Calculated properties

When BaPr2Ti3O10 (Cmcm) is calculated with r²SCAN (remark: 4f levels left out), the E_above_hull is 4 meV/atom and the mass density is 5.68 g cm⁻³. We ran GW (G0W0 from r2SCAN) on cubic aluminium arsenide and found that its computed minimum direct band gap is 3.22 eV, its QP renormalization factor Z_VBM is 0.78, its quasiparticle weight at the conduction band minimum is 0.80, its computed band gap including spin-orbit coupling is 2.42 eV and its computed Eg^dir (with SOC) is 3.12 eV. In experiments on it, the smallest direct gap is 2.95 eV (cubic) and the band gap is 2.2 eV (298 K). We ran r²SCAN on Mo3TiC2Ge2 (P3m1) (on the lattice of Nb3TiC2Ge2) and found that its average nearest-neighbor distance ⟨dNN⟩ is 2.301 angstrom and its mean distance between the molybdenum site and the 3 closest atoms is 2.156 angstrom. We ran r²SCAN on a neutral B vacancy in BaB2S3O13 (Pnma) (B-rich) and found that its E_form is 9.62 eV.